Calculated properties

With DFT (r2SCAN), we obtain for CsSr₂O₆I (#146) (remark: doubtful) a hole mass (harmonic mean over directions) of 4.942 m_e. Calculations on Bi2GaS4I (C2/m) (on the lattice of Bi2InS4I) with BLYP yield a hole mass (harmonic mean over directions) of 0.821 m_e.